Computed values

GeSc2Te4 (space group I-4m2)
functional: PET-OMAD-S (machine-learned potential)
unit cell volume (14 atoms): 391.8 Å³

FeIr<sub>4</sub>Al<sub>3</sub> (space group P4/mmm)
functional: r²SCAN
cell volume (Z = 1): 107.7 Å³

Ge<sub>3</sub>Cl<sub>2</sub>Br<sub>4</sub> (space group P-3m1)
functional: rVV10
unit cell volume (Z = 1): 257.8 Å³

TaSbO<sub>4</sub> (space group Cc)
functional: r²SCAN
cell volume V: 328.3 Å³
number of formula units Z: 4
volume per atom: 13.68 Å³

Mn5Si (space group P-62m)
functional: PET-OMat-S (machine-learned potential)
unit cell volume (Z = 1): 66.06 Å³

LaCuSnSb (space group P4/nmm)
functional: PBEsol
cell volume V: 192.6 Å³
number of atoms in the cell: 8
volume per atom: 24.07 Å³

SrInRuO5 (space group C2/m)
functional: r²SCAN
unit cell volume (Z = 4): 412.5 Å³

manganese aluminum boride MAB phase
functional: PBEsol
volume of the conventional unit cell: 89.04 Å³
number of atoms in the cell: 10

Cr<sub>2</sub>RhN (space group P-6m2)
functional: r²SCAN
unit cell volume: 44.72 Å³
number of atoms in the cell: 4
volume per atom: 11.18 Å³

silver tellurite (space group P-3)
functional: PBE
unit cell volume: 198.0 Å³
number of formula units Z: 2

Y<sub>2</sub>Rh<sub>3</sub>In (space group R-3m)
functional: r²SCAN
volume of the unit cell (hexagonal axes, 18 atoms): 343.3 Å³

TaRhZn<sub>2</sub> (space group P4mm)
functional: vdW-DF2
unit cell volume (4 atoms): 66.71 Å³
volume per atom: 16.68 Å³